Computed values

With r2SCAN+rVV10, we obtain for TiN(001) on W-ended W2B(001) (CuAl2 structure) a work of separation of 3.18 J m-2, a work of adhesion (lesser of the work of separation and twice the metal surface energy) of 3.18 J m-2 and an equilibrium interfacial distance d0 of 2.05 Å.

Calculations on Ba2MgSbAs [#36] (at T = 600 K) with r2SCAN+rVV10 yield a κph ∥ a of 0.89 W m-1 K-1, a b-axis lattice thermal conductivity of 0.49 W m-1 K-1 and a κL,c of 0.75 W m-1 K-1.

With r²SCAN, we obtain for YCrC2 [#194] a C11 of 273 GPa, a C12 of 56.5 GPa, a C13 of 107 GPa, a C33 of 373 GPa and a C44 of 142 GPa.

Calculations on Ca2RhBi2 [#12] with r2SCAN+rVV10 yield a shear modulus of elasticity of 22.5 GPa, an elastic modulus of 59.0 GPa, a ν of 0.31, a calculated density of 7.51 g/cc, a bulk modulus of 50.1 GPa and a universal anisotropy of 0.36.

With r²SCAN, we obtain for CuMgPt2O6 [#65] a bulk modulus B of 206 GPa.

With r²SCAN, we obtain for mullite-type Bi2Al4O9 (at T = 300 K) a heat-carrier mean free path (median) of 99 nm, a median group velocity vg of the heat carriers of 2.8 km s⁻¹ and a median heat-carrier lifetime of 35 ps.

With r2SCAN with HSE06 band edges, we obtain for an O antisite on the P site in LaZnPO [#129] (optimal growth conditions for forming the defect) a defect formation energy at the valence band maximum (q = +1) of 1.02 eV, a defect formation energy at the valence band maximum (q = 0) of 2.40 eV and a defect formation energy at the valence band maximum (q = -1) of 3.27 eV.

With r²SCAN, we obtain for substitutional P on the As site (5-fold site) in La2Pd4GeAs3 [#21] (1/9 substitution) a lattice parameter along the a axis of 6.194 Å, a b of 6.214 Å, a c-axis length of 10.11 Å, a doped-site bond distance d_avg, averaged over the 5 nearest neighbours of 2.429 Å and a relative change in mean atomic volume of -0.678 %.